Simulation summary

Formula & Space group & Theory & Result \\
\hline
MgCd2S3 & P63mc & PET-OMAD-S+D3(BJ) (machine-learned potential) & cell volume 279.8 Å³; number of formula units Z 2 \\
monoclinic ZnMgCa$_4$O$_6$ & C2/m, monoclinic & HSE06 & cell volume 294.5 Å³; number of formula units Z 2 \\
Ba(OH)2·H2O & Pmc21 & r2SCAN+rVV10 & cell volume (16 atoms) 158.9 Å³ \\
tetragonal TiHfO$_4$ & I4$_1$/a, tetragonal & LDA & cell volume (24 atoms) 244.1 Å³ \\
Sc2Se3 & Fddd & HSE06 & cell volume 1938 Å³; number of atoms in the cell 80 \\
trigonal In$_2$AuNiPd & P3m1, trigonal & MACE-MPA-0 (machine-learned potential) & cell volume 188.6 Å³; number of atoms in the cell 10; volume per atom 18.86 Å³ \\
orthorhombic Ru$_5$Ta$_3$ & Cmmm, orthorhombic & r²SCAN & cell volume 242.9 Å³; number of atoms in the cell 16 \\
ZrHfO$_4$ & Pmmn, orthorhombic & GGA-PBE & cell volume (12 atoms) 135.5 Å³; volume per atom 11.29 Å³ \\
rhombohedral LaCaPTe & R3m, rhombohedral & HSE12 & cell volume (hexagonal axes, Z = 3) 359.3 Å³ \\
cubic Ir$_2$Li & Fd$\bar{3}$m, cubic & MACE-MPA-0 (machine-learned potential) & cell volume (24 atoms) 383.5 Å³ \\
monoclinic In$_2$Ga$_2$AsSb$_3$ & Pm, monoclinic & GGA-PBEsol & cell volume 239.9 Å³; number of atoms in the cell 8; volume per atom 29.99 Å³ \\
monoclinic Y$_3$PTe$_3$ & P2$_1$/m, monoclinic & r2SCAN+rVV10 & cell volume (14 atoms) 426.9 Å³ \\
trigonal CdMgS$_2$ & P$\bar{3}$m1, trigonal & r²SCAN & cell volume 230.0 Å³; number of atoms in the cell 12 \\
WZ InP & - & GFN1-xTB (tight binding) & cell volume 106.8 Å³; number of atoms in the cell 4 \\
HfMoP2 & Imm2 & GGA-PBE & cell volume 129.2 Å³; number of atoms in the cell 8 \\
monoclinic Zr$_4$Se$_3$S$_5$ & Cm, monoclinic & PBEsol+D3(BJ)-ATM & cell volume (24 atoms) 518.7 Å³ \\
orthorhombic Ni$_8$Bi$_8$O$_{23}$ & Pmn2$_1$, orthorhombic & r²SCAN & cell volume 981.2 Å³; number of formula units Z 2 \\
orthorhombic Sc$_4$Se$_5$S & Fdd2, orthorhombic & GGA-PBEsol & cell volume 1817 Å³; number of formula units Z 8; volume per atom 22.71 Å³ \\
cubic CdCu & Pm$\bar{3}$m, cubic & r²SCAN & cell volume 31.32 Å³; number of formula units Z 1 \\
hexagonal ZnNi$_2$Mg$_3$Ac$_3$ & P$\bar{6}$2m, hexagonal & r²SCAN & cell volume (9 atoms) 225.5 Å³ \\
FeGe2C6P6 & P-31m & rVV10 & cell volume (15 atoms) 300.8 Å³ \\
tetragonal Ca$_2$Sr$_2$P$_2$S & I4/mmm, tetragonal & r2SCAN-L & cell volume (14 atoms) 403.2 Å³ \\
C11H17NO2 & P21 & r2SCAN+rVV10 & cell volume (62 atoms) 501.0 Å³; volume per atom 8.080 Å³ \\
hexagonal SiGe & P$\bar{6}$m2, hexagonal & GGA-PBE & cell volume 88.19 Å³; number of formula units Z 2; volume per atom 22.05 Å³ \\
L12 Pd3Sn & Pm-3m & PET-OMAD-S (machine-learned potential) & cell volume 62.67 Å³; number of atoms in the cell 4 \\
Li2NdMn3 & P6/mmm & GGA-PBE & cell volume (Z = 3) 318.8 Å³ \\
Ge4BiSb3Se10 & Pm & PET-OMat-S (machine-learned potential) & cell volume 496.6 Å³; number of formula units Z 1 \\
monoclinic V$_3$Fe$_5$O$_{12}$ & P2$_1$, monoclinic & r2SCAN+U & cell volume (Z = 2) 426.8 Å³ \\
rhombohedral PrLi$_3$S$_3$ & R$\bar{3}$, rhombohedral & r²SCAN & cell volume (hexagonal axes, 42 atoms) 876.1 Å³; volume per atom 20.86 Å³ \\
monoclinic Be$_2$Ba$_3$As$_4$ & C2/m, monoclinic & r²SCAN & cell volume 477.6 Å³; number of atoms in the cell 18; volume per atom 26.53 Å³ \\
orthorhombic Cu$_6$TaTi & Pmm2, orthorhombic & AM05 & cell volume 99.84 Å³; number of formula units Z 1 \\
chalcopyrite GaCuSe$_2$ & - & r²SCAN & cell volume (Z = 4) 349.5 Å³; volume per atom 21.84 Å³ \\